1. GdCoBC [Cc, monoclinic]: BEEF-vdW (remark: doubtful: it includes the strain energy of another functional's geometry) energy of mixing from GdCoC2 and GdCoB2 in the Cc structure -19.09 meV/atom